Computed values

Calculations on CsPt50 [I4/m, tetragonal] with r2SCAN (remark: the magnetic order is undecided) yield a total spin moment of 12.29 μB per formula unit.

With HSE06, we obtain for MgMn3Se2Te2 [P3m1, trigonal] (remark: another spin order may be lower) a total spin moment of 15.00 μB per formula unit.

Calculations on Nb3TaCo4 [P4/mmm, tetragonal] with WC (remark: another spin order may be lower) yield a total spin moment of 6.6 μB per formula unit.

With r2SCAN, we obtain for PbF4 [I4/mmm] a total spin moment of 0.00 μB per formula unit.